First-principles data

According to r2SCAN+rVV10, BTeTh₂ (space group R-3m, No. 166) has a total spin moment of 0.00 μB/formula unit.